| compound | space group | theory | result |
|---|---|---|---|
| In2ZnHfN4 | No. 6 | DFT (r2SCAN) | unit-cell volume (8 atoms) 116.5 Å³ |
| SiGe2N4 | No. 160 | WC | cell volume (hexagonal axes, 42 atoms) 403.9 Å³ |
| BiAsO3 | No. 18 | DFT (r2SCAN) | conventional cell volume 338.2 Å³; number of atoms in the cell 20 |
| Si4C | I-4m2 | DFT (PBEsol) | unit cell volume (20 atoms) 312.6 Å³ |